Calculated properties

r2SCAN+U predicts that ScNiSr3O6 (C2/c) has a Ni local moment of 0.97 Bohr magnetons.

r²SCAN predicts that GaZnNiMn (F-43m) has a Mn local moment of 3.70 Bohr magnetons, a Ni local moment of 0.35 Bohr magnetons and a Ga local moment of -0.05 Bohr magnetons.

r²SCAN gives ordered TiCoNiGa0.5Al0.5 (P-4m2) a Co local moment of 1.40 Bohr magnetons and a Ni local moment of 0.63 Bohr magnetons.

r²SCAN predicts that Ru2Ag3LiO6 (C2/m) has a Ru local moment of 1.18 Bohr magnetons.